1. SeZn in R3m, calculated at 300 K: DFT-r2SCAN median mean free path of heat carriers 120 nm, median phonon group velocity (heat-carrying modes) 2.2 km s⁻¹, thermal-conductivity-weighted median phonon lifetime 50 ps
2. C14H12F4I2N2 in P21/c: optB88-vdW (remark: doubtful: it includes the strain energy of another functional's geometry) enthalpy of formation -0.29 eV per atom